Computed values

Q: What does r²SCAN give for Ga$_{3}$MgSn$_{4}$Sr$_{2}$ (P-4m2)?
A: The formation enthalpy is -0.35 eV atom⁻¹.

Task: estimate the r²SCAN result for CaGaMgPt$_{2}$ (I-4m2).
Answer: formation enthalpy -0.91 eV atom⁻¹

Task: estimate the r²SCAN result for Br$_{3}$Na$_{7}$O$_{2}$ (I4/mmm).
Answer: formation enthalpy -1.60 eV atom⁻¹

Q: What does PET-OMAD-S (machine-learned potential) give for Ca2Pt3Cu (R-3m)?
A: The formation enthalpy is -0.81 eV atom⁻¹.

Q: What does HSE06 give for Ge$_{2}$Mo$_{3}$SiTi$_{3}$ (P-62m)?
A: The formation enthalpy is -0.58 eV atom⁻¹.

Task: estimate the HSE06 result for chalcopyrite copper aluminum diselenide (I-42d).
Answer: formation enthalpy -0.81 eV atom⁻¹

Task: estimate the PBEsol result for γ′-Co$_{3}$Ta.
Answer: formation enthalpy -0.28 eV atom⁻¹

Q: What does HSEsol give for half-Heusler NiSbY?
A: The formation enthalpy is -1.12 eV atom⁻¹.

Task: estimate the r2SCAN+rVV10 result for AuBaSe$_{3}$Y (C2/m).
Answer: formation enthalpy -1.68 eV atom⁻¹

Q: What does r2SCAN+U give for a random mixed crystal of Sr$_{2}$V$_{0.875}$Sn$_{0.125}$O$_{4}$ (I4/mmm)?
A: The formation enthalpy is -2.97 eV atom⁻¹.

Q: What does BLYP give for YbP (ytterbium phosphide) (Fm-3m)?
A: The formation enthalpy is -1.20 eV atom⁻¹.

Task: estimate the r²SCAN result for MgMoN$_{6}$W$_{2}$ (P6$_{3}$/mmc).
Answer: formation enthalpy -0.66 eV atom⁻¹

Task: estimate the r²SCAN result for Ca$_{5}$Y (P2/m).
Answer: formation enthalpy 0.07 eV atom⁻¹

Q: What does r²SCAN give for ZrSe3 (P21/m)?
A: The formation enthalpy is -1.23 eV atom⁻¹.

Q: What does r²SCAN give for Cr$_{3}$V$_{4}$ (Cm)?
A: The formation enthalpy is 0.04 eV atom⁻¹.

Q: What does r2SCAN+U+rVV10 give for Br$_{4}$CoCs$_{2}$ (P2$_{1}$/m)?
A: The formation enthalpy is -1.51 eV atom⁻¹.